DFT results

Formula  Space group  Functional  Remark  Result  measured
Fe3Ta4  I4/mmm  r2SCAN meta-GGA  -  net spin moment μ_S from a spin-orbit calculation 4.05 μB per formula unit  -
GeSbTe3  R3m  vdW-DF-cx  -  magnetic moment per atom 0.0 Bohr magnetons per atom  -
Pd2ZrIn  Fm-3m  SCAN  -  lattice parameter a 6.558 Å  a = 6.536 Å (L2_1 Heusler, polycrystal, powder XRD)
TbAg3(CN)6·3H2O  P63/mcm  HSE06 hybrid DFT  4f levels left out  theoretical direct gap E_g^dir 3.17 eV  -
amorphous tin gallium silicon oxide (Sn0.55Ga0.25Si0.2O1.875)  -  r2SCAN meta-GGA  a learned potential made the glass  static dielectric constant ε_0 11.431  -
Ga4SnZn  C2/m  r2SCAN meta-GGA  -  electric field gradient V_zz at Zn -2.36 ×10²¹ V/m²; EFG asymmetry (Zn) 0.79; abs(C_Q) for Zn 6.98 MHz; highest-frequency Zn NQR line 1.91 MHz; electric field gradient V_zz at Sn 3.12 ×10²¹ V/m²; EFG asymmetry (Sn) 0.30  -
Ba3Ho4O9  R32  r2SCAN meta-GGA  4f levels left out  rate of change of the band gap with pressure 26.0 meV/GPa; theoretical V(dE_g/dV) -2.99 eV; theoretical volume deformation potential of the minimum direct band gap -2.99 eV; bulk modulus B 115 GPa  -
Al3As2In4P5  R3m  GGA-PBEsol  -  softest optical mode frequency at q = 0 (negative if unstable) 30.46 1/cm  -